Calculated properties

With derived from r2SCAN and from AFQMC on cohesion (with the RPA's size correction), we obtain for LiCN in Pnma a cohesive energy by AFQMC per volume of 0.291 eV/Å³. Calculations on ZnAlPSe in R3m with derived from r2SCAN and from AFQMC on cohesion (with the RPA's size correction) yield a cohesive energy by AFQMC per volume of 0.1672 eV/Å³.